| Formula | Space group | Functional | Calculated gap's slope with the logarithm of the volume [eV] | Gap's slope with pressure [meV per GPa] | Calculated least direct gap's slope with the logarithm of the volume [eV] |
|---|---|---|---|---|---|
| galena (PbS) | Fm-3m | r2SCAN+rVV10 | 3.86 | -63.7 | 3.86 |